{"compound": "CrMnO₂₄P₆Ti₃", "space_group": "#1", "method": "r2SCAN+U", "ΔE_hull [meV atom⁻¹]": 22, "density ρ [g/cm3]": 3.09}
{"compound": "CrO₆ScTe", "space_group": "#150", "system": "temperature: 300", "method": "HSE06", "proportion of heat-carrying phonon scattering due to 4-phonon interactions at 300 K (Peierls-Boltzmann equation, HSE06 hybrid functional) [%]": 1.7, "phonon mean-free-path at a normalised accumulated thermal conductivity of 0.5 at 300 K (Peierls–Boltzmann equation, HSE06) [nm]": 96.6}
{"compound": "Pt₂S₆SeTeV₂", "space_group": "#8", "method": "PBEsol+DMFT", "max. long-lived d moment (PM state) [μB]": 0.996, "largest instantaneous d-electron local moment [μB]": 1.980, "quasiparticle mass enhancement factor m*/mb": 2.185}
{"compound": "LiN₂P", "space_group": "#96", "method": "r2SCAN", "r2SCAN band gap without spin-orbit coupling [eV]": 5.00}